Simulation summary

With r²SCAN, we obtain for La3IrGe2 (space group Pnma) a volume of the unit cell (Z = 4) of 642.2 Å³ and a volume per atom of 26.76 Å³.
With PW91, we obtain for D022 VAl3 (space group I4/mmm) a volume of the unit cell of 117.8 Å³ and a number of formula units Z of 2.
With r²SCAN, we obtain for Hf<sub>5</sub>NbRu<sub>6</sub> (space group Immm) a volume of the unit cell of 399.4 Å³ and a number of formula units Z of 2.
Calculations on Sm<sub>2</sub>SbVO<sub>7</sub> (space group Imma) with PBE+U yield a volume of the unit cell of 574.6 Å³ and a number of formula units Z of 4.
With r²SCAN, we obtain for ZnCoSe<sub>2</sub> (space group P3m1) a volume of the unit cell (4 atoms) of 88.48 Å³.
With PBEsol, we obtain for Ho2MgTiO6 (space group P21/c) a volume of the unit cell (20 atoms) of 220.8 Å³.
With PBEsol, we obtain for Na<sub>5</sub>H<sub>4</sub>Cl (space group Immm) a volume of the unit cell (20 atoms) of 319.6 Å³.
With r²SCAN, we obtain for B2 RuGa (space group Pm-3m) a volume of the unit cell (Z = 1) of 27.03 Å³.
Calculations on SrVO<sub>3</sub> (space group P-3m1) with r²SCAN yield a volume of the unit cell of 408.4 Å³ and a number of atoms in the cell of 35.
Calculations on InGa3P2Sb2 (space group C2) with PET-OMat-S (machine-learned potential) yield a volume of the unit cell of 422.3 Å³, a number of atoms in the cell of 16 and a volume per atom of 26.39 Å³.
With MACE-MPA-0+D3(BJ) (machine-learned potential), we obtain for Ge<sub>2</sub>PbSiN<sub>4</sub>O<sub>2</sub> (space group P1) a volume of the unit cell of 144.9 Å³ and a number of formula units Z of 1.
With LDA, we obtain for Pb<sub>3</sub>Ge<sub>7</sub> (space group R3m) a volume of the unit cell (hexagonal axes) of 774.8 Å³ and a number of formula units Z of 3.
With r²SCAN, we obtain for K2RhO2F (space group P-3m1) a volume of the unit cell of 83.34 Å³ and a number of atoms in the cell of 6.
Calculations on ordered Zr<sub>0.4</sub>Ti<sub>0.6</sub>N (space group R-3m) with PET-OMat-S (machine-learned potential) yield a volume of the unit cell (hexagonal axes, 30 atoms) of 319.2 Å³.
Calculations on LaMn<sub>2</sub>Ge<sub>2</sub> (space group Fmmm) with PET-OMat-S (machine-learned potential) yield a volume of the unit cell (20 atoms) of 365.0 Å³ and a volume per atom of 18.25 Å³.
Calculations on Mg<sub>5</sub>Ir<sub>2</sub>Pt (space group R-3m) with r²SCAN yield a volume of the unit cell (hexagonal axes) of 381.1 Å³, a number of formula units Z of 3 and a volume per atom of 15.88 Å³.
With N12, we obtain for D022 TaNi<sub>3</sub> (space group I4/mmm) a volume of the unit cell (8 atoms) of 95.22 Å³.
Calculations on NbTaRuC (space group P-6m2) with PET-OMAD-S (machine-learned potential) yield a volume of the unit cell of 108.2 Å³ and a number of formula units Z of 2.
With PBEsol, we obtain for CsCl-type IrAl a volume of the unit cell (2 atoms) of 26.73 Å³.
With r2SCAN+rVV10, we obtain for BiSb<sub>2</sub>Te<sub>3</sub> (space group P-3m1) a volume of the unit cell (Z = 2) of 399.2 Å³.
Calculations on ordered CsO<sub>4</sub>I<sub>0.5</sub>Br<sub>0.5</sub> (space group I-4m2) with LDA yield a volume of the unit cell (24 atoms) of 443.0 Å³.
Calculations on chalcopyrite CuTlTe<sub>2</sub> with PBEsol yield a volume of the unit cell (Z = 4) of 486.9 Å³.
With PBEsol, we obtain for RbTlI2 (space group R3m) a volume of the unit cell (hexagonal axes, Z = 3) of 535.7 Å³.
With PW91, we obtain for rock-salt zinc oxide (space group Fm-3m) a volume of the unit cell of 80.46 Å³, a number of formula units Z of 4 and a volume per atom of 10.06 Å³.